DFT results

| formula | symmetry | theory | result |
|---|---|---|---|
| Ca2PdAu | Fm-3m | PBEsol | volume of the unit cell (Z = 4) 349.4 Å³ |
| ScNbNi2P2 | P21/m | r2SCAN | volume of the unit cell 159.6 Å³; number of formula units Z 2 |